We ran r2SCAN meta-GGA on Sr2RhZn3Ga4 (P-4m2, tetragonal) and found that its formation energy per atom is -0.45 eV atom⁻¹. We ran r2SCAN meta-GGA on stannite Cu2HgGeTe4 (I-42m) and found that its formation energy per atom is -0.15 eV atom⁻¹. We ran r2SCAN+rVV10 on WNi3 (P63/mmc, hexagonal) (remark: doubtful: it includes the strain energy of another functional's geometry) and found that its formation energy per atom is 0.02 eV atom⁻¹. We ran r2SCAN meta-GGA on YFe12B6 (R-3m, rhombohedral) and found that its formation energy per atom is -0.19 eV atom⁻¹.